Computed values

At the r2SCAN+rVV10 level, Bi2Te3 in C2/m shows a cell volume of 708.4 Å³ and a number of atoms in the cell of 20.
According to PBEsol, Ta6AuGa in Pm-3 has a cell volume (8 atoms) of 137.0 Å³.
According to SG4, CrB3 in R-3m has a cell volume (hexagonal axes) of 185.9 Å³ and a number of atoms in the cell of 24.
According to r²SCAN, Ni3Cu6Ag2Au2Al6 in Cmmm has a cell volume (Z = 4) of 1006 Å³.